Simulation summary

* Ba2PtGa in R3m: r2SCAN+rVV10 layer thickness between outermost atomic planes 4.04 Å, strain ε of the layer when freed from the bulk 1.5 %, repeat distance per layer in the bulk 8.58 Å, min. interlayer contact length 5.05 Å
* strontium manganese carbide SrMnC in P4/nmm, tetragonal: r2SCAN+rVV10 layer thickness between outermost atomic planes 5.31 Å, strain ε of the layer when freed from the bulk -0.6 %, repeat distance per layer in the bulk 9.01 Å, min. interlayer contact length 4.40 Å
* Cd2P2Se6 in R-3, rhombohedral: r2SCAN+rVV10 layer thickness between outermost atomic planes 3.54 Å, strain ε of the layer when freed from the bulk 0.0 %, repeat distance per layer in the bulk 6.74 Å, min. interlayer contact length 3.86 Å
* AgS2O6F2 in P-1: r2SCAN+rVV10 layer thickness between outermost atomic planes 6.50 Å, repeat distance per layer in the bulk 7.00 Å, min. interlayer contact length 2.88 Å
* AlS in P63/mmc: r2SCAN+rVV10 layer thickness between outermost atomic planes 4.69 Å, strain ε of the layer when freed from the bulk 0.0 %, repeat distance per layer in the bulk 7.95 Å, min. interlayer contact length 3.86 Å
* Ta2CTeSe in P3m1, trigonal: r2SCAN+rVV10 layer thickness between outermost atomic planes 6.03 Å, strain ε of the layer when freed from the bulk 0.0 %, repeat distance per layer in the bulk 9.38 Å, min. interlayer contact length 3.87 Å
* ordered Hg0.5Cd0.5S in P21/m, monoclinic: r2SCAN+rVV10 layer thickness between outermost atomic planes 6.54 Å, repeat distance per layer in the bulk 7.76 Å, min. interlayer contact length 3.18 Å
* AgSeO3 in P21/m, monoclinic: r2SCAN+rVV10 layer thickness between outermost atomic planes 6.04 Å, repeat distance per layer in the bulk 7.07 Å, min. interlayer contact length 3.15 Å
* Ni3MnTe8 in C2/m: r2SCAN+rVV10 layer thickness between outermost atomic planes 2.88 Å, repeat distance per layer in the bulk 5.43 Å, min. interlayer contact length 3.47 Å
* CuNiC4N4 in Cmcm, orthorhombic: r2SCAN+rVV10 layer thickness between outermost atomic planes 0 Å, repeat distance per layer in the bulk 2.99 Å, min. interlayer contact length 3.00 Å